With r2SCAN+U, we obtain for triclinic CaAgCuF₆ (P1̄) a convex hull distance ΔE_hull of 85 meV/atom and a volumetric mass density of 4.35 g/cc.
With r2SCAN, we obtain for Na3PO4 (Pmn21) a convex hull distance ΔE_hull of 13 meV/atom, a cohesive energy E_c of 4.60 eV atom⁻¹ and a volumetric mass density of 2.51 g/cc. In experiments on Na3PO4 (P-421c), the cohesive energy is 3550.7 kJ/mol (enthalpy of atomisation at 298.15 K).
Calculations on orthorhombic Ce₂AcUO₈ (Pmmm) with r2SCAN+U yield a convex hull distance ΔE_hull of 49 meV/atom and a volumetric mass density of 8.55 g/cc.
Calculations on monoclinic potassium nitrite (KNO₂) (P2₁/c) with r2SCAN yield a convex hull distance ΔE_hull of 16 meV/atom, a cohesive energy E_c of 3.81 eV atom⁻¹ and a volumetric mass density of 2.01 g/cc. Experimentally, KNO2 (phase not stated) has a density of 1.92 g/cm³ (298 K).
Calculations on PdSO3 (P21/m) with r2SCAN+rVV10 yield a convex hull distance ΔE_hull of 53 meV/atom, a cohesive energy E_c of 4.20 eV atom⁻¹ and a volumetric mass density of 4.44 g/cc.
With r2SCAN, we obtain for monoclinic lithium niobate (LiNbO₃) (C2/c) a convex hull distance ΔE_hull of 54 meV/atom, a cohesive energy E_c of 6.05 eV atom⁻¹ and a volumetric mass density of 4.09 g/cc. In experiments on LiNbO3 (trigonal 3m, R3c), the density is 4.64 g/cm³ (single crystal).
With r2SCAN, we obtain for trigonal Li₃HF₂ (P3m1) a convex hull distance ΔE_hull of 53 meV/atom, a cohesive energy E_c of 3.69 eV atom⁻¹ and a volumetric mass density of 1.66 g/cc.
With r2SCAN+U, we obtain for orthorhombic Ni₃CoF₈ (C222) a convex hull distance ΔE_hull of 100 meV/atom and a volumetric mass density of 4.30 g/cc.
Calculations on monoclinic Rb₃NpPu₂Te₆ (C2/m) with r2SCAN+rVV10 yield a convex hull distance ΔE_hull of 0.0 meV/atom, a cohesive energy E_c of 3.94 eV atom⁻¹, a volumetric mass density of 6.26 g/cc and a formation energy with SOC of -1.413 eV atom⁻¹.
Calculations on monoclinic TlNBr (P2₁/c) with r2SCAN+rVV10 yield a convex hull distance ΔE_hull of 60 meV/atom, a cohesive energy E_c of 3.47 eV atom⁻¹, a volumetric mass density of 5.03 g/cc and a formation energy with SOC of -0.537 eV atom⁻¹.
Calculations on monoclinic LiBH₄·H₂O (P2₁/c) with r2SCAN+rVV10 yield a convex hull distance ΔE_hull of 86 meV/atom, a cohesive energy E_c of 3.37 eV atom⁻¹ and a volumetric mass density of 0.83 g/cc.
With r2SCAN+rVV10, we obtain for triclinic C₁₄H₁₀FNOS (P1̄) a convex hull distance ΔE_hull of 245 meV/atom, a cohesive energy E_c of 5.22 eV atom⁻¹ and a volumetric mass density of 1.57 g/cc.
With r2SCAN, we obtain for tetragonal cuprous aluminum tetrachloride (CuAlCl₄) (P4̄2c) a convex hull distance ΔE_hull of 0.0 meV/atom, a cohesive energy E_c of 3.51 eV atom⁻¹ and a volumetric mass density of 2.61 g/cc.
With r2SCAN+U, we obtain for NiTeO4 (P21/c) a convex hull distance ΔE_hull of 0.0 meV/atom, a volumetric mass density of 6.29 g/cc and a formation energy with SOC of -1.208 eV atom⁻¹.
With r2SCAN, we obtain for RbCu2H3Se2O10 (C2/m) a convex hull distance ΔE_hull of 0.0 meV/atom, a cohesive energy E_c of 3.70 eV atom⁻¹ and a volumetric mass density of 4.12 g/cc.
With r2SCAN+rVV10, we obtain for triclinic C₁₄H₄N₄F₆ (P1̄) a convex hull distance ΔE_hull of 226 meV/atom, a cohesive energy E_c of 5.52 eV atom⁻¹ and a volumetric mass density of 1.93 g/cc.
Calculations on monoclinic C₄H₄O₄ (Pc) with r2SCAN+rVV10 yield a convex hull distance ΔE_hull of 174 meV/atom, a cohesive energy E_c of 5.00 eV atom⁻¹ and a volumetric mass density of 1.80 g/cc.
With r2SCAN+rVV10, we obtain for trigonal Sr₂CaSe₃ (P3̄m1) a convex hull distance ΔE_hull of 9 meV/atom, a cohesive energy E_c of 4.73 eV atom⁻¹ and a volumetric mass density of 4.34 g/cc.
Calculations on monoclinic barium chromate(V) (Ba₃Cr₂O₈) (C2) with r2SCAN+U yield a convex hull distance ΔE_hull of 0.0 meV/atom and a volumetric mass density of 5.24 g/cc. As measured, Ba3Cr2O8 (hexagonal, R-3m) has a density of 5.25 g/cm³ (298 K).
Calculations on C8H12CaN2O8 (P21/c) with r2SCAN+rVV10 yield a convex hull distance ΔE_hull of 129 meV/atom, a cohesive energy E_c of 4.85 eV atom⁻¹ and a volumetric mass density of 1.87 g/cc.
Calculations on cubic ZrGeF₆ (Fm3̄m) with r2SCAN yield a convex hull distance ΔE_hull of 119 meV/atom, a cohesive energy E_c of 5.08 eV atom⁻¹ and a volumetric mass density of 3.00 g/cc.
Calculations on FrPu2Cl7 (Cmmm) with r2SCAN+U yield a convex hull distance ΔE_hull of 3 meV/atom and a volumetric mass density of 4.71 g/cc.
With r2SCAN+U, we obtain for rhombohedral BaCo(PO₄)₂ (R3̄) a convex hull distance ΔE_hull of 91 meV/atom and a volumetric mass density of 4.41 g/cc.
Calculations on rhombohedral Fr₆SnCl₈ (R3̄) with r2SCAN+rVV10 yield a convex hull distance ΔE_hull of 43 meV/atom, a volumetric mass density of 4.88 g/cc and a formation energy with SOC of -2.032 eV atom⁻¹.
Calculations on TlWBr6 (C2/c) with r2SCAN+U+rVV10 yield a convex hull distance ΔE_hull of 12 meV/atom and a volumetric mass density of 5.70 g/cc.
With r2SCAN, we obtain for trigonal Rb₃CaCd₂F₉ (P3̄m1) a convex hull distance ΔE_hull of 0.0 meV/atom, a cohesive energy E_c of 4.01 eV atom⁻¹ and a volumetric mass density of 4.42 g/cc.
With r2SCAN+U, we obtain for Ca2NiNb2O8 (C2/c) a convex hull distance ΔE_hull of 114 meV/atom and a volumetric mass density of 4.80 g/cc.
With r2SCAN, we obtain for tetragonal AgAu₂O₄ (I4₁/a) a convex hull distance ΔE_hull of 0.0 meV/atom, a cohesive energy E_c of 3.20 eV atom⁻¹, a volumetric mass density of 10.35 g/cc and a formation energy with SOC of -0.221 eV atom⁻¹.
Calculations on monoclinic Ra₂CdO₂Cl₂ (C2/m) with r2SCAN+rVV10 yield a convex hull distance ΔE_hull of 23 meV/atom, a cohesive energy E_c of 4.27 eV atom⁻¹, a volumetric mass density of 6.27 g/cc and a formation energy with SOC of -2.414 eV atom⁻¹.
Calculations on cubic TiVF₆ (Fm3̄m) with r2SCAN+U yield a convex hull distance ΔE_hull of 0.0 meV/atom and a volumetric mass density of 2.95 g/cc.
Calculations on orthorhombic LiCrHfS₄ (Imma) with r2SCAN yield a convex hull distance ΔE_hull of 3 meV/atom, a cohesive energy E_c of 4.83 eV atom⁻¹, a volumetric mass density of 4.43 g/cc and a formation energy with SOC of -1.511 eV atom⁻¹.
Calculations on monoclinic C₅H₃CuIN₃S (P2₁/c) with r2SCAN+rVV10 yield a convex hull distance ΔE_hull of 345 meV/atom, a cohesive energy E_c of 4.77 eV atom⁻¹, a volumetric mass density of 2.64 g/cc and a formation energy with SOC of 0.135 eV atom⁻¹.